Cs2CdGeS4 (C2); PBE; unit-cell volume (Z = 2) 559.5 Å³; volume per atom 34.97 Å³
TlPSSe2 (Immm); r2SCAN; unit cell volume 555.5 Å³; number of formula units Z 4
WMo₅Al₂ (#115); r2SCAN+D3(BJ)+SOC; cell volume 119.8 Å³; number of formula units Z 1
NiTe₅ (#65); PET-OMat-S (machine-learned potential); unit cell volume 375.4 Å³; number of formula units Z 2; volume per atom 31.28 Å³
ordered Ga₀.₁₂₅Al₀.₈₇₅ (#166); LDA; cell volume (hexagonal axes) 381.9 Å³; number of atoms in the cell 24
WMo (#65); r2SCAN; unit cell volume 63.12 Å³; number of formula units Z 2
Ta₁₂Os₃Ru (#139); MACE-MPA-0 (machine-learned potential); unit cell volume 548.6 Å³; number of formula units Z 2; volume per atom 17.14 Å³
Dy₅Co₂Au (#140); r2SCAN; cell volume (32 atoms) 737.3 Å³; volume per atom 23.04 Å³